V4BaO10 (P-1) / r2SCAN+U / calculated smallest valence-to-conduction band separation at the same k-point 1.24 eV / calculated E_g^SOC 1.20 eV
CuLi2Cl3 (Imm2) / DFT-HSE06 / calculated smallest valence-to-conduction band separation at the same k-point 4.16 eV / calculated E_g^SOC 4.13 eV
rock-salt AmSe / DFT-HSE06 / calculated band gap in one spin channel 3.01 eV
AgCo2Y2 (P4/mbm) / DFT-r2SCAN / Y atomic magnetic moment μ(Y) -0.17 μ_B / Co atomic magnetic moment μ(Co) 1.45 μ_B
C15H10BrFO3S (P-1) / DFT-HSE06 / calculated smallest valence-to-conduction band separation at the same k-point 4.17 eV / calculated E_g^SOC 4.14 eV
Zn2ZrSb (I-4m2) / DFT-PBEsol / density of states N(E) averaged over approximately E_F ± 0.2 eV 0.375 states/eV per atom / average band velocity magnitude at E_F 5.102 10⁵ m/s / Voigt–Reuss–Hill shear modulus 66.08 GPa / E_VRH 163.7 GPa / elastic stiffness constant C11 160.2 GPa / elastic stiffness constant C12 95.67 GPa
MgCuAs2O7 (P21/c), 300 K / DFT-r2SCAN / 50% thermal conductivity accumulation frequency at 100 nm grain size 63 cm^-1 / 90% thermal conductivity accumulation frequency at 100 nm grain size 232 cm^-1
CoSbSe (P2/m) / DFT-r2SCAN / Co–Se nearest-neighbor distance 2.38 Å / Co–Sb nearest-neighbor distance 2.53 Å
C20H20N2O8Zn (P-1) / r2SCAN+rVV10 / mean Bader charge on nitrogen atoms -1.33 e / mean Bader charge on hydrogen atoms 0.19 e / mean Bader charge on zinc atoms 1.39 e / mean Bader charge on carbon atoms 0.37 e / mean Bader charge on oxygen atoms -1.24 e
ZnNi2TiLa (I-4m2) / DFT-r2SCAN / average volume per atom 17.3 Å^3/atom
AlAu (I4/mcm), (110) surface, t_film = 12.3 Å / PBEsol+D3(BJ) (remark: doubtful: it includes the strain energy of another functional's geometry) / E_surf 1.06 J/m²
rock-salt magnesium selenide (Fm-3m), aluminum incorporated on the magnesium sublattice, under the most favorable growth conditions for the defect / r2SCAN with HSE06 band edges / defect formation energy ΔH_D,q (q = +1, E_F = E_V) -1.14 eV / defect formation energy ΔH_D,q (q = 0, E_F = E_V) 1.34 eV / defect formation energy ΔH_D,q (q = -1, E_F = E_V) 4.08 eV
YF3(010) on tetragonal ZrO2(100) / r2SCAN+rVV10 / work of separation per unit area 1.26 J/m² / shortest interatomic distance across the interface 2.06 Å / interfacial dipole 1.48 eV
CuLaSe2 (P2/m) / r2SCAN+rVV10 / distance to the convex hull 102 meV atom⁻¹ / E_coh per atom 4.89 eV per atom / theoretical density 5.90 g cm⁻³; vs measured: CuLaSe2 (monoclinic, P21/c): density = 6.65 g/cm³ (X-ray)
CoZrSi (P4/nmm) / DFT-r2SCAN / net magnetization 0.00 μ_B/atom
RuCa3O6 (P21/c) / DFT-r2SCAN / rms vibrational amplitude of calcium along a single axis at T = 0 K 0.049 Å / rms vibrational amplitude of ruthenium along a single axis at T = 0 K 0.031 Å / rms vibrational amplitude of oxygen along a single axis at T = 0 K 0.060 Å